{"formula": "Zr2TiS4Se2", "sg": "P3m1, trigonal", "xc": "LDA", "unit cell volume (9 atoms) [Å³]": 184.0}
{"formula": "Ta2I", "sg": "C2/m, monoclinic", "xc": "r2SCAN", "conventional cell volume (6 atoms) [Å³]": 128.4}
{"formula": "CuGa3P2Se2", "sg": "Fmm2", "xc": "r2SCAN", "unit-cell volume (Z = 4) [Å³]": 673.6}
{"formula": "MgRuGa", "sg": "Pmmm, orthorhombic", "xc": "r²SCAN+rVV10", "volume of the unit cell (Z = 1) [Å³]": 53.75, "volume per atom [Å³]": 17.92}